r²SCAN run on MnAl2Se3S [P1] finished: vibrational free energy at 50 K = 39 meV per atom, vibrational free energy at 100 K = 35 meV per atom, vibrational free energy at 200 K = 18 meV per atom, vibrational free energy at 298 K = -10 meV per atom, vibrational free energy at 600 K = -135 meV per atom, vibrational free energy at 1000 K = -359 meV per atom
r2SCAN+U run on Sr7Mn4O15 [P21/c] finished: vibrational free energy at 50 K = 60 meV per atom, vibrational free energy at 100 K = 58 meV per atom, vibrational free energy at 200 K = 48 meV per atom, vibrational free energy at 298 K = 30 meV per atom, vibrational free energy at 600 K = -64 meV per atom, vibrational free energy at 1000 K = -244 meV per atom
r²SCAN run on ZrS2 [Fd-3m] finished: vibrational free energy at 50 K = 39 meV per atom, vibrational free energy at 100 K = 36 meV per atom, vibrational free energy at 200 K = 21 meV per atom, vibrational free energy at 298 K = -3 meV per atom, vibrational free energy at 600 K = -121 meV per atom, vibrational free energy at 1000 K = -337 meV per atom
r²SCAN run on Zr5ZnSb3 [P63/mcm] finished: vibrational free energy at 50 K = 28 meV per atom, vibrational free energy at 100 K = 25 meV per atom, vibrational free energy at 200 K = 5 meV per atom, vibrational free energy at 298 K = -25 meV per atom, vibrational free energy at 600 K = -162 meV per atom, vibrational free energy at 1000 K = -403 meV per atom
r²SCAN run on CaAg2 [Imma] finished: vibrational free energy at 50 K = 19 meV per atom, vibrational free energy at 100 K = 12 meV per atom, vibrational free energy at 200 K = -16 meV per atom, vibrational free energy at 298 K = -56 meV per atom, vibrational free energy at 600 K = -223 meV per atom, vibrational free energy at 1000 K = -504 meV per atom
r²SCAN run on LaCuZnP2 [P3m1] finished: vibrational free energy at 50 K = 33 meV per atom, vibrational free energy at 100 K = 29 meV per atom, vibrational free energy at 200 K = 10 meV per atom, vibrational free energy at 298 K = -19 meV per atom, vibrational free energy at 600 K = -150 meV per atom, vibrational free energy at 1000 K = -384 meV per atom
r²SCAN run on Ag2HgSiSe2S2 [C2] finished: vibrational free energy at 50 K = 29 meV per atom, vibrational free energy at 100 K = 22 meV per atom, vibrational free energy at 200 K = -5 meV per atom, vibrational free energy at 298 K = -42 meV per atom, vibrational free energy at 600 K = -199 meV per atom, vibrational free energy at 1000 K = -465 meV per atom
r²SCAN run on CaFe4Al8 [I4/mmm] finished: vibrational free energy at 50 K = 46 meV per atom, vibrational free energy at 100 K = 45 meV per atom, vibrational free energy at 200 K = 34 meV per atom, vibrational free energy at 298 K = 15 meV per atom, vibrational free energy at 600 K = -86 meV per atom, vibrational free energy at 1000 K = -279 meV per atom